First-principles data

amorphous tin indium gallium zirconium oxide (In/(Sn+In+Ga+Zr) = 0.29, Ga/(Sn+In+Ga+Zr) = 0.23, Zr/(Sn+In+Ga+Zr) = 0.07) by r²SCAN (remark: a learned potential made the glass) => static dielectric constant 14.968
KNa2CrF6 [P21/c] by r2SCAN+U => quadrupole coupling size (Na) 2.27 MHz, highest NQR line (Na) 1.16 MHz, field gradient Vzz (Cr) -1.52 ×10²¹ V/m², field gradient's asymmetry (Cr) 0.34, quadrupole coupling size (Cr) 5.51 MHz, highest NQR line (Cr) 2.81 MHz
CuAg9 [P4/mmm] by r²SCAN => bulk modulus 107 GPa
CoSi3P3 [P2_1] by r²SCAN => shear modulus 103 GPa, Young's modulus 243 GPa, Poisson ratio 0.18, density 3.65 g/cm³, hydrostatic bulk modulus 126 GPa, universal anisotropy index 0.26